Simulation summary

Calculations on CoCu7 intermetallic in Fm-3m, No. 225 with HSE06 (remark: not the ground state; doubtful) yield a unit cell volume (32 atoms) of 387.4 Å³.
Calculations on indium gallium selenide (In7GaSe8) in R3m, No. 160 with r2SCAN yield a unit cell volume (hexagonal axes) of 1444 Å³, a number of atoms in the cell of 48 and a volume per atom of 30.09 Å³.
With optB88-vdW, we obtain for TiNBr (titanium nitride bromide) in R-3m, No. 166 a volume of the unit cell (hexagonal axes, 18 atoms) of 296.1 Å³ and a volume per atom of 16.45 Å³.
With LDA, we obtain for LaZn3Al intermetallic in I4mm, No. 107 a unit cell volume of 186.4 Å³ and a number of atoms in the cell of 10.
Calculations on yttrium nickel germanide (YNi2Ge) in P6_3/mmc, No. 194 with r2SCAN yield a volume of the conventional unit cell (8 atoms) of 129.8 Å³.
With r2SCAN+D3(BJ), we obtain for PtS2Cl6 in P-1, No. 2 a unit-cell volume (9 atoms) of 223.2 Å³.
Calculations on C15 V2Zr with vdW-DF2 yield a volume of the conventional unit cell of 420.7 Å³ and a number of formula units Z of 8.
Calculations on francium cerium fluoride (Fr2CeF6) in P-3m1, No. 164 with r2SCAN+U yield a unit cell volume (9 atoms) of 197.3 Å³ and a volume per atom of 21.92 Å³.
Calculations on AlGa3P3As in P3m1, No. 156 with GFN1-xTB (tight binding) yield a volume of the conventional unit cell (8 atoms) of 180.1 Å³ and a volume per atom of 22.51 Å³.
With r2SCAN, we obtain for HfAg intermetallic in P4/nmm, No. 129 a unit cell volume of 77.24 Å³, a number of formula units Z of 2 and a volume per atom of 19.31 Å³.
Calculations on SnPb2MgSe2S2 in P2/m, No. 10 with MACE-MPA-0 (machine-learned potential) yield a unit cell volume of 208.1 Å³ and a number of atoms in the cell of 8.
Calculations on barium palladium oxide (BaPdO3) in P6_3mc, No. 186 with r2SCAN yield a unit cell volume of 150.9 Å³, a number of formula units Z of 2 and a volume per atom of 15.09 Å³.